| Formula | Symmetry | Method | Result |
|---|---|---|---|
| tetragonal Hf4NiAs | P4/mcc | HSE06 hybrid DFT | unit cell volume 223.6 Å³; number of formula units Z 2 |
| tetragonal MgPd2Ag | I4/mmm | r2SCAN meta-GGA | unit cell volume 252.8 Å³; number of formula units Z 4; volume per atom 15.80 Å³ |
| tetragonal Pd9CoSn2 | P4/mmm | DFT (PBEsol) | unit cell volume 180.7 Å³; number of atoms in the cell 12; volume per atom 15.06 Å³ |
| Ag3NbO4 | I-42m | r2SCAN meta-GGA | unit cell volume 261.0 Å³; number of atoms in the cell 16 |
| tetragonal SnSi2Ge3 | I-4m2 | DFT (PBE) | unit cell volume 291.9 Å³; number of atoms in the cell 12 |
| tetragonal Y2Sc2CSb2 | I4/mmm | DFT (PBEsol) | unit cell volume 305.6 Å³; number of atoms in the cell 14 |
| tetragonal GeSe2 | P41212 | MACE-MPA-0 (machine-learned potential) | unit cell volume (12 atoms) 341.4 Å³ |
| rhombohedral Ca3MnN3 | R-3c | r2SCAN meta-GGA | unit cell volume (hexagonal axes, 42 atoms) 666.5 Å³ |
| tetragonal Pd2SSe | P-4m2 | TM | unit cell volume 79.69 Å³; number of atoms in the cell 4 |
| trigonal EuSnNAs | P3m1 | DFT (PBE) | unit cell volume (Z = 1) 91.42 Å³ |
| monoclinic V6O13 | C2/m | optB88-vdW | unit cell volume (Z = 2) 437.8 Å³; volume per atom 11.52 Å³ |
| Hf2Mn | I4/mmm | vdW-DF-cx | unit cell volume (Z = 2) 104.0 Å³ |